First-principles data

- Ag<sub>5</sub>Au<sub>2</sub> intermetallic in C2/m: PET-OMAD-S (machine-learned potential) unit cell volume 233.6 Å³, number of formula units Z 2, volume per atom 16.69 Å³